Li3CeY2Te6 (C2/m) / r2SCAN+rVV10 / conduction-band effective mass at 3° from the normal to the (001) plane: 0.54 m0 / electron effective mass perpendicular to that direction: 0.49 m0
Ga2O8Sr3Zr (P-3m1, no. 164) / r2SCAN / average volume of strontium atoms by Bader partitioning: 17.3 Å³ / average volume of gallium atoms by Bader partitioning: 8.7 Å³ / average volume of zirconium atoms by Bader partitioning: 9.6 Å³ / average volume of oxygen atoms by Bader partitioning: 15.4 Å³
β-tellurium trioxide / r2SCAN / mean linear CTE at 300 K: 7.7 10⁻⁶/K / mean coefficient of linear thermal expansion from 300 to 1000 K: 9.6 10⁻⁶/K / αL (full QHA, 300 K): 7.8 10⁻⁶/K / mean Gruneisen coefficient γ(300 K): 0.91 / thermal pressure coefficient γV at 300 K: 2.3 MPa/K / zero-point lattice expansion ΔV/V: 0.97 % of volume
MoAl5 on ZnTe(001) / r2SCAN with HSE06 band edges (remark: this method failed its lab check) / barrier height ΦBn: 0.89 eV / barrier height ΦBp: 1.07 eV
(001)-oriented AlPt2SrTi surface (I-4m2, no. 119), terminated by a half-occupied layer of Sr over Pt / r2SCAN / average surface stress (fxx + fyy)/2 (positive in tension): 1.2 N/m
ordered Ga0.5Al0.5P0.5Sb0.5 (Pmc21, no. 26), same cell size and shape as GaAlAsSb / PET-OMAD-S (machine-learned potential) / frequency of the lowest Γ-point optical mode (negative values denote imaginary frequencies): 56.44 cm-1
GeN2Na2 (I4/mmm, no. 139) / HISS+SOC / calculated minimum direct band gap: 2.167 eV
CoCu4PdZn6 (I4/mmm, no. 139) / PBEsol / average volume per atom: 12.4 Å^3/atom
Sb2Si2TaV (P4mm, no. 99) / HSE06 / near-Fermi-level density of states (DOS, window half-width ≈ 0.4 eV): 0.156 states/eV per atom
Ag2KPSe4 (I222, no. 23) / rSCAN / hole conductivity effective mass (directional harmonic mean): 0.368 m0
Ge4Ir3MgY2 (P-4m2, no. 115) / r2SCAN / unscreened plasma energy of the conduction electrons: 4.30 eV / minimum unscreened plasma energy over polarizations: 2.62 eV / ħω of the lowest plasmon: 17.79 eV / Q_LSP (−ε′/ε″) at 633 nm: 0.33 / total solar absorptance of an opaque surface: 42 % / visible light transmission (VLT) through a 10 nm film: 40 %
La4N4OSr (I4/m, no. 87) / r2SCAN / single-crystal elastic constant C11: 194 GPa / single-crystal elastic constant C12: 75.2 GPa / single-crystal elastic constant C13: 78.5 GPa / single-crystal elastic constant C33: 204 GPa / single-crystal elastic constant C44: 68.3 GPa / single-crystal elastic constant C66: 68.3 GPa